Calculated properties

When NiSO₄ [P2₁/m] is calculated with r2SCAN+U+rVV10, the θCW is -9.7 K. When NiSO4 (orthorhombic, Cmcm) is measured, the Curie-Weiss temperature is -82 K.
We ran r2SCAN on La2MnRhSi4 [Amm2] and found that its θCW is -358 K and its maximum magnon propagation speed is 35 km/s.
We ran r2SCAN on Sr₃TiRuO₇ [I4mm] and found that its θCW is 358 K.
When Sr2CoIrO6 [P-1] is calculated with r2SCAN+U, the θCW is 71 K.
When Al₂TiCl₈ [C2/c] is calculated with r2SCAN+U+rVV10, the θCW is -3.1 K.
When LiSrLa3FeO8 [Amm2] is calculated with r2SCAN+U, the θCW is -40 K.
When Ra₂VSi₂O₈ [P4bm] is calculated with r2SCAN+U, the θCW is -0.96 K.
When Na4Pt3RhO8 [C2/m] is calculated with r2SCAN, the θCW is -16 K.
When Sc4AuC2S [P-6m2] is calculated with r2SCAN, the θCW is 89 K.
We ran r2SCAN+U+rVV10 on Fe₂RhCl₈ [Cm] (remark: Some of its fitted couplings may be false, so none of these values can be relied on) and found that its θCW is 4.9 K.
We ran r2SCAN+U on LiCrP₂O₇ [P2₁] and found that its θCW is 5.2 K.
We ran r2SCAN on Mg₂Al₃VS₈ [R3̄m] and found that its θCW is -16 K.
We ran r2SCAN on LaMn2Si [R3m] and found that its θCW is -2290 K.
We ran r2SCAN+U+rVV10 on CoSb₂S₂O₄F₁₂ [P1̄] and found that its θCW is -0.87 K.
When Sr2MnTiO5 [Ima2] is calculated with r2SCAN, the θCW is -284 K.
When Sr2MnTaO6 [C2/m] is calculated with r2SCAN+U (remark: Some of its fitted couplings may be false, so none of these values can be relied on), the θCW is -47 K.
We ran r2SCAN+U+rVV10 on CoMnO₄ [P2/m] and found that its θCW is 52 K.
When GdMnSbO6 [P312] is calculated with r2SCAN+U, the θCW is 1.3 K.
We ran r2SCAN+U on BiMnO(PO₄) [P1̄] and found that its θCW is -10 K.
When Ti₅ZnAl₃ [P6₃/mcm] is calculated with r2SCAN, the θCW is 58 K.
We ran r2SCAN+U on Li₂Mn₃O₇ [P1̄] and found that its θCW is 70 K.
When Na3MnGa3O8 [R-3m] is calculated with r2SCAN+U, the θCW is -11 K.
We ran r2SCAN+U on Tl₂NiSnO₆ [C2] and found that its θCW is -21 K.
We ran r2SCAN on BaLuFe₄O₇ [P2₁] and found that its θCW is -338 K.